| Formula | Space group | Functional | Optical gap (lowest bright exciton) [eV] |
|---|---|---|---|
| monoclinic ruthenium tetroxide (RuO₄) | No. 15 | G0W0+BSE | 3.742 |